DFT results

## CuMg₂InSe₄ (space group Pmn2₁)
HSE results
unit cell volume (Z = 2): 411.2 Å³
volume per atom: 25.70 Å³

## MgZnO2 (space group I-42d)
PET-OMat-S (machine-learned potential) results
cell volume V: 197.0 Å³
number of atoms in the cell: 16
volume per atom: 12.31 Å³

## HfReS₂Te₂ (space group P3m1)
r²SCAN+rVV10 results
cell volume V (6 atoms): 142.5 Å³

## CSb7 (space group P2/m)
r²SCAN+rVV10 results
volume of the conventional unit cell (Z = 6): 1352 Å³
volume per atom: 28.16 Å³

## Ca2CrRe2O12 (space group Pba2)
r²SCAN results
cell volume V: 1138 Å³
number of formula units Z: 4
volume per atom: 16.74 Å³

## GaBP₂ (space group P3m1)
HSE results
cell volume V: 126.1 Å³
number of formula units Z: 2
volume per atom: 15.76 Å³

## Cs₄ZnAs₂ (space group R3̄m)
r²SCAN results
cell volume V (hexagonal axes): 964.6 Å³
number of atoms in the cell: 21
volume per atom: 45.93 Å³

## Mn2Sn2O5 (space group P-1)
r²SCAN+U+rVV10 results
volume of the conventional unit cell (Z = 8): 981.4 Å³

## Ca₂Pd₂GaSn₃ (space group Cm)
GGA-PBEsol results
unit cell volume (Z = 2): 344.2 Å³
volume per atom: 21.51 Å³

## KPrTiO4 (space group P4/nmm)
r²SCAN results
unit cell volume: 196.0 Å³
number of formula units Z: 2

## Ti₃Sb (space group Cmcm)
PET-OMat-S (machine-learned potential) results
unit cell volume (Z = 4): 285.2 Å³
volume per atom: 17.83 Å³

## GdBi₃O₆ (space group C2/m)
r²SCAN+rVV10 results
unit-cell volume (Z = 4): 710.8 Å³

## CrB-type ThRh
r²SCAN+rVV10 results
unit cell volume: 183.0 Å³
number of formula units Z: 4

## Zr4FePd (space group P4/mcc)
r²SCAN results
unit cell volume (Z = 2): 234.7 Å³
volume per atom: 19.56 Å³

## Sc₆As₃TeSe₂ (space group C2/m)
PET-MAD-S 1.6 (machine-learned potential) results
conventional cell volume: 512.0 Å³
number of formula units Z: 2

## MoTaTe₄ (space group P3̄m1)
rev-vdW-DF2 results
volume of the unit cell: 313.4 Å³
number of atoms in the cell: 12